DFT results

Task: estimate the r2SCAN result for Gd2Si2O7 (P21/c) (600 K).
Answer: lattice thermal conductivity 2.3 W/(m K), isotopically pure lattice thermal conductivity 2.3 W/(m K), lattice thermal conductivity in 100 nm grains 2.0 W/(m K), lattice thermal diffusivity 0.84 mm²/s, isochoric heat capacity 2.76 MJ/(m³ K) and heat capacity weighted anharmonic linewidth percent of frequency 5.1

Q: What does r2SCAN give for BaBOF3 (P21/c) (600 K)?
A: The lattice thermal conductivity is 1.3 W/(m K), the isotopically pure lattice thermal conductivity is 1.3 W/(m K), the lattice thermal conductivity in 100 nm grains is 1.2 W/(m K), the lattice thermal diffusivity is 0.46 mm²/s, the isochoric heat capacity is 2.85 MJ/(m³ K) and the heat capacity weighted anharmonic linewidth percent of frequency is 6.9.

Q: What does r2SCAN+U give for LiMnFeO4 (Imma) (at 600 K)?
A: The lattice thermal conductivity is 8.5 W/(m K), the isotopically pure lattice thermal conductivity is 8.5 W/(m K), the lattice thermal conductivity in 100 nm grains is 5.7 W/(m K), the lattice thermal diffusivity is 2.2 mm²/s, the isochoric heat capacity is 3.76 MJ/(m³ K) and the heat capacity weighted anharmonic linewidth percent of frequency is 2.8.

Task: estimate the r2SCAN+rVV10 result for CsRb3Se2 (Pmc21) (300 K).
Answer: lattice thermal conductivity (a) 0.45 W/(m K), lattice thermal conductivity (b) 0.54 W/(m K) and lattice thermal conductivity (c) 0.44 W/(m K)

Task: estimate the r2SCAN+U result for LiNbO3-type NiTiO3 (300 K).
Answer: lattice thermal conductivity (a) 13 W/(m K), lattice thermal conductivity (b) 13 W/(m K) and lattice thermal conductivity (c) 13 W/(m K)

Task: estimate the r2SCAN result for CaMgSe2 (R-3m) (300 K).
Answer: lattice thermal conductivity 5.7 W/(m K), isotopically pure lattice thermal conductivity 5.9 W/(m K), lattice thermal conductivity in 100 nm grains 4.3 W/(m K), lattice thermal diffusivity 3.4 mm²/s, isochoric heat capacity 1.69 MJ/(m³ K) and heat capacity weighted anharmonic linewidth percent of frequency 2.2

Task: estimate the r2SCAN+rVV10 result for Ba12FeSi3S20 (Pm) (600 K).
Answer: lattice thermal conductivity (a) 0.61 W/(m K), lattice thermal conductivity (b) 0.67 W/(m K) and lattice thermal conductivity (c) 0.58 W/(m K)

Task: estimate the r2SCAN result for SnNb2O6 (R3m) (at 300 K).
Answer: lattice thermal conductivity 1.1 W/(m K), isotopically pure lattice thermal conductivity 1.1 W/(m K), lattice thermal conductivity in 100 nm grains 1.1 W/(m K), lattice thermal diffusivity 0.48 mm²/s, isochoric heat capacity 2.33 MJ/(m³ K) and heat capacity weighted anharmonic linewidth percent of frequency 7.0

Task: estimate the r2SCAN+rVV10 result for CaYAsSe (R3m) (300 K).
Answer: lattice thermal conductivity 9.5 W/(m K), isotopically pure lattice thermal conductivity 9.9 W/(m K), lattice thermal conductivity in 100 nm grains 6.6 W/(m K), lattice thermal diffusivity 6.1 mm²/s, isochoric heat capacity 1.56 MJ/(m³ K) and heat capacity weighted anharmonic linewidth percent of frequency 0.60

Task: estimate the r2SCAN result for Sr3Ta6Si4O26 (P-62m) (300 K).
Answer: lattice thermal conductivity (a) 1.1 W/(m K), lattice thermal conductivity (b) 1.1 W/(m K) and lattice thermal conductivity (c) 2.1 W/(m K)

Q: What does r2SCAN+U give for MgMn2F6 (P42/mnm) (at 300 K)?
A: The lattice thermal conductivity (a) is 6.3 W/(m K), the lattice thermal conductivity (b) is 6.3 W/(m K) and the lattice thermal conductivity (c) is 7.5 W/(m K).

Task: estimate the r2SCAN result for La2AgS4 (P21/c) (300 K).
Answer: lattice thermal conductivity (a) 0.61 W/(m K), lattice thermal conductivity (b) 0.61 W/(m K) and lattice thermal conductivity (c) 0.66 W/(m K)

Q: What does r2SCAN+rVV10 give for orthorhombic CuGeO3 (600 K)?
A: The lattice thermal conductivity is 4.7 W/(m K), the isotopically pure lattice thermal conductivity is 4.7 W/(m K), the lattice thermal conductivity in 100 nm grains is 4.0 W/(m K), the lattice thermal diffusivity is 1.5 mm²/s, the isochoric heat capacity is 3.22 MJ/(m³ K) and the heat capacity weighted anharmonic linewidth percent of frequency is 4.2.

Task: estimate the r2SCAN result for Sr2(SO3)(SO4) (Cm) (at 300 K).
Answer: lattice thermal conductivity (b) 1.8 W/(m K)

Q: What does r2SCAN give for CaHfV2O8 (I-4m2) (300 K)?
A: The lattice thermal conductivity (a) is 4.4 W/(m K), the lattice thermal conductivity (b) is 4.4 W/(m K) and the lattice thermal conductivity (c) is 5.0 W/(m K).

Task: estimate the r2SCAN result for Ca2Sb2O7 (Imma) (300 K).
Answer: lattice thermal conductivity 2.9 W/(m K), isotopically pure lattice thermal conductivity 2.9 W/(m K), lattice thermal conductivity in 100 nm grains 2.4 W/(m K), lattice thermal diffusivity 1.2 mm²/s, isochoric heat capacity 2.48 MJ/(m³ K) and heat capacity weighted anharmonic linewidth percent of frequency 4.7

Task: estimate the r2SCAN+rVV10 result for Cu2Al2Te3S (C2) (300 K).
Answer: lattice thermal conductivity (a) 8.2 W/(m K), lattice thermal conductivity (b) 7.2 W/(m K) and lattice thermal conductivity (c) 7.8 W/(m K)

Task: estimate the r2SCAN+rVV10 result for CuPdF4 (P21/c) (300 K).
Answer: lattice thermal conductivity (a) 7.4 W/(m K), lattice thermal conductivity (b) 3.6 W/(m K) and lattice thermal conductivity (c) 1.5 W/(m K)

Task: estimate the r2SCAN+rVV10 result for Mn3PS8 (R-3m) (at 600 K).
Answer: lattice thermal conductivity 14 W/(m K), isotopically pure lattice thermal conductivity 14 W/(m K), lattice thermal conductivity in 100 nm grains 9.8 W/(m K), lattice thermal diffusivity 6.6 mm²/s, isochoric heat capacity 2.18 MJ/(m³ K) and heat capacity weighted anharmonic linewidth percent of frequency 0.98

Q: What does r2SCAN+rVV10 give for Mo2SeS3 (P3m1) (300 K)?
A: The lattice thermal conductivity (a) is 82 W/(m K), the lattice thermal conductivity (b) is 82 W/(m K) and the lattice thermal conductivity (c) is 1.8 W/(m K).

Q: What does r2SCAN give for LaYZn2As2O2 (P4mm) (300 K)?
A: The lattice thermal conductivity is 4.8 W/(m K), the isotopically pure lattice thermal conductivity is 4.9 W/(m K), the lattice thermal conductivity in 100 nm grains is 3.5 W/(m K), the lattice thermal diffusivity is 2.3 mm²/s, the isochoric heat capacity is 2.06 MJ/(m³ K) and the heat capacity weighted anharmonic linewidth percent of frequency is 2.2.

Q: What does r2SCAN+rVV10 give for BiInS (C2/m) (at 600 K)?
A: The lattice thermal conductivity (a) is 0.66 W/(m K), the lattice thermal conductivity (b) is 2.8 W/(m K) and the lattice thermal conductivity (c) is 0.94 W/(m K).

Task: estimate the r2SCAN result for Ca3MgSn2 (Ibam) (600 K).
Answer: lattice thermal conductivity (a) 0.99 W/(m K), lattice thermal conductivity (b) 0.97 W/(m K) and lattice thermal conductivity (c) 1.3 W/(m K)

Task: estimate the r2SCAN+U result for ilmenite-type MnSnO3 (300 K).
Answer: lattice thermal conductivity 8.5 W/(m K), isotopically pure lattice thermal conductivity 8.6 W/(m K), lattice thermal conductivity in 100 nm grains 5.0 W/(m K), lattice thermal diffusivity 3.2 mm²/s, isochoric heat capacity 2.69 MJ/(m³ K) and heat capacity weighted anharmonic linewidth percent of frequency 1.9

Q: What does r2SCAN give for InIrO4 (P2/c) (300 K)?
A: The lattice thermal conductivity (a) is 11 W/(m K), the lattice thermal conductivity (b) is 11 W/(m K) and the lattice thermal conductivity (c) is 18 W/(m K).

Q: What does r2SCAN+rVV10 give for Sr5TeSe4 (I4/m) (600 K)?
A: The lattice thermal conductivity (a) is 3.4 W/(m K), the lattice thermal conductivity (b) is 3.4 W/(m K) and the lattice thermal conductivity (c) is 3.7 W/(m K).

Q: What does r2SCAN+U give for Ca4NiO6 (R-3c) (600 K)?
A: The lattice thermal conductivity (a) is 2.6 W/(m K), the lattice thermal conductivity (b) is 2.6 W/(m K) and the lattice thermal conductivity (c) is 3.4 W/(m K).

Q: What does r2SCAN give for CuGa3As2Se2 (P-4m2) (300 K)?
A: The lattice thermal conductivity (a) is 12 W/(m K), the lattice thermal conductivity (b) is 12 W/(m K) and the lattice thermal conductivity (c) is 7.3 W/(m K).

Task: estimate the r2SCAN result for bromapatite (Ca5(PO4)3Br) (300 K).
Answer: lattice thermal conductivity (a) 1.4 W/(m K), lattice thermal conductivity (b) 1.4 W/(m K) and lattice thermal conductivity (c) 1.6 W/(m K)

Task: estimate the r2SCAN+U result for Mn2O3F (Amm2) (600 K).
Answer: lattice thermal conductivity 11 W/(m K), isotopically pure lattice thermal conductivity 11 W/(m K), lattice thermal conductivity in 100 nm grains 8.4 W/(m K), lattice thermal diffusivity 3.0 mm²/s, isochoric heat capacity 3.67 MJ/(m³ K) and heat capacity weighted anharmonic linewidth percent of frequency 2.5

Task: estimate the r2SCAN result for BaSi4O9 (P321) (at 300 K).
Answer: lattice thermal conductivity 6.4 W/(m K), isotopically pure lattice thermal conductivity 6.4 W/(m K), lattice thermal conductivity in 100 nm grains 4.6 W/(m K), lattice thermal diffusivity 2.9 mm²/s, isochoric heat capacity 2.18 MJ/(m³ K) and heat capacity weighted anharmonic linewidth percent of frequency 0.80

Q: What does r2SCAN give for Y3InO6 (Cmc21) (300 K)?
A: The lattice thermal conductivity is 3.6 W/(m K), the isotopically pure lattice thermal conductivity is 3.6 W/(m K), the lattice thermal conductivity in 100 nm grains is 2.8 W/(m K), the lattice thermal diffusivity is 1.5 mm²/s, the isochoric heat capacity is 2.43 MJ/(m³ K) and the heat capacity weighted anharmonic linewidth percent of frequency is 2.2.